Simulation summary

According to MACE-MPA-0 (machine-learned potential), ZnHfO₃ (space group #167) has a bulk modulus K of 187 GPa. At the r²SCAN+rVV10 level, Sr₂BiTe (space group #63) shows a reflectivity (450 nm) of 33 %, a reflectivity (550 nm) of 30 %, a reflectivity (633 nm) of 31 % and a reflectivity (650 nm) of 32 %. At the r²SCAN level, Sr₄Ti₃IrO₁₂ (space group #83) shows a F_vib including zero-point energy at 50 K of 60 meV atom⁻¹, a F_vib including zero-point energy at 100 K of 58 meV atom⁻¹, a F_vib including zero-point energy at 200 K of 48 meV atom⁻¹, a F_vib including zero-point energy at 298 K of 29 meV atom⁻¹, a F_vib including zero-point energy at 600 K of -65 meV atom⁻¹ and a F_vib including zero-point energy at 1000 K of -245 meV atom⁻¹. At the r²SCAN+rVV10 level, Rb3Sc2InS6 (space group C2/m) shows an atomic volume of 24.4 Å^3/atom.